Calculated properties

Task: estimate the DFT-r2SCAN result for cubic NiRhPtZn (F-43m).
Answer: formation energy relative to the convex hull 50 meV atom⁻¹, crystal binding energy relative to isolated atoms 4.59 eV per atom, density 13.23 g/cm3 and formation energy per atom including spin-orbit coupling -0.267 eV per atom

Task: estimate the DFT-r2SCAN result for La2Pd4AuP3 (P-4m2).
Answer: resistivity × MFP, worst axis 32.2 ×10⁻¹⁶ Ω m²

Q: What does r2SCAN+rVV10 give for trigonal SnSiSe3 (P-31m)?
A: The heat of formation is -0.4 eV per atom.

Q: What does DFT-r2SCAN give for orthorhombic V12RhAl3 (Pmmm)?
A: The average partial charge on vanadium by Bader partitioning is 0.26 e, the average partial charge on rhodium by Bader partitioning is -2.00 e and the average partial charge on aluminum by Bader partitioning is -0.39 e.

Q: What does r2SCAN+U give for monoclinic CsBaFe3F12 (C2/c)?
A: The computed electronic band gap is 3.4 eV.

Q: What does DFT-r2SCAN give for monoclinic Zn2As2O7 (zinc pyroarsenate) (C2/m)?
A: The magnetic moment per atom is 0.0 μ_B/atom.

Q: What does DFT-HSE06 give for a substitutional dysprosium impurity at the zinc site in monoclinic ZnSiAsP (Cc) (remark: 4f levels left out)?
A: The donor level (+/0) above Ev is 1.77 eV and the donor level (+/0) below Ec is 0.04 eV.

Task: estimate the RPA+ on r2SCAN's orbitals result for Na migration by the interstitial mechanism in BeO (wurtzite, charge +1) (remark: this method missed its lab check).
Answer: activation energy for migration in the (0 0 1) plane 0.66 eV

Task: estimate the DFT-r2SCAN result for monoclinic V2Ga3Al4 (C2/m).
Answer: V 3d contribution to N(EF) in states per eV per V atom 0.97, Ga 4s contribution to N(EF) in states per eV per Ga atom 0.027, Ga 4p contribution to N(EF) in states per eV per Ga atom 0.14 and Al 3p contribution to N(EF) in states per eV per Al atom 0.11

Task: estimate the DFT-r2SCAN result for monoclinic FePd4In (C2/m).
Answer: heat of formation -0.3 eV per atom

Task: estimate the r2SCAN+rVV10 result for ScSnTe3 (P21/m).
Answer: Sc 3d contribution to N(EF) in states per eV per Sc atom 0.25, Sn 5s contribution to N(EF) in states per eV per Sn atom 0.31, Sn 5p contribution to N(EF) in states per eV per Sn atom 0.18, Te 5s contribution to N(EF) in states per eV per Te atom 0.006 and Te 5p contribution to N(EF) in states per eV per Te atom 0.32

Q: What does DFT-r2SCAN give for hexagonal Ca2Ag6Ga3 (P-62m)?
A: The Ca 3d contribution to N(EF) in states per eV per Ca atom is 0.42, the Ag 4d contribution to N(EF) in states per eV per Ag atom is 0.058, the Ga 4s contribution to N(EF) in states per eV per Ga atom is 0.059 and the Ga 4p contribution to N(EF) in states per eV per Ga atom is 0.69.

Q: What does r2SCAN+U give for SrCuMg30O32 (P4/mmm)?
A: The magnetic moment at the Cu site is 0.71 Bohr magnetons.

Q: What does DFT-r2SCAN give for La2Pd3Si5 (Ibam)?
A: The principal component of the electric field gradient at the lanthanum site is -3.76 ×10²¹ V/m², the asymmetry parameter of the electric field gradient at La is 0.75, the modulus of the lanthanum nuclear quadrupole coupling e²Qq/h is 18.7 MHz and the maximum lanthanum nuclear quadrupole resonance (NQR) frequency is 3.77 MHz.

Task: estimate the DFT-r2SCAN result for Na2ZnSiO4 (Pna21).
Answer: hydrostatic pressure coefficient of the energy gap 48.1 meV/GPa, computed volumetric deformation potential of the energy gap -3.66 eV, computed derivative of the smallest direct gap with respect to ln V -3.72 eV and bulk modulus of elasticity 76.2 GPa

Task: estimate the Hartree-Fock result for orthorhombic SbInO3 (Pnma).
Answer: computed electronic band gap 9.8 eV

Q: What does r2SCAN+rVV10 with HSE06 band edges give for P3121 GeO2(10-10) on P-3m1 Ba3MgNb2O9(0001)?
A: The hole barrier from GeO2 into Ba3MgNb2O9 is -0.747 eV and the electron barrier from Ba3MgNb2O9 into GeO2 is 0.427 eV.

Q: What does r2SCAN+rVV10 give for orthorhombic SnO (tin monoxide) (Cmce)?
A: The average Bader volume of Sn is 22.2 Å³ and the average Bader volume of O is 13.1 Å³.

Q: What does r2SCAN+U give for monoclinic HfVF6 (C2/m)?
A: The size of the spin moment per vanadium atom with spin-orbit interaction included is 2.28 Bohr magnetons.

Q: What does DFT-HSE06 give for orthorhombic TiRuIrSn (Imm2)?
A: The D(E) averaged from about 0.4 eV below to about 0.4 eV above EF is 0.246 states/eV per atom.

Task: estimate the DFT-r2SCAN result for Y2MnCoSi2C (Cm).
Answer: elastic stiffness constant C46 5.5 GPa

Task: estimate the r2SCAN+D3(BJ) result for a nanosheet of trigonal PtPdTe3Se (P3m1) (layer number N = 1).
Answer: avg. NN distance rNN 2.646 Å, z_max − z_min of the atomic positions 8.030 Å and lattice constant a 3.950 Å

Q: What does DFT-r2SCAN give for hexagonal Y6RhIn2 (P-62m)?
A: The shear modulus is 25.4 GPa, the modulus of elasticity in tension is 66.5 GPa, the Poisson's ratio is 0.31, the density is 5.70 g/cm3, the bulk modulus of elasticity is 58.0 GPa and the elastic anisotropy (universal index) is 0.17.

Task: estimate the HSE06+SOC result for Sn5TeSe4 (C2/m).
Answer: 300 K thermoelectric power (TEP) without doping -65 uV/K, 600 K thermoelectric power (TEP) without doping -19 uV/K and 900 K thermoelectric power (TEP) without doping 2 uV/K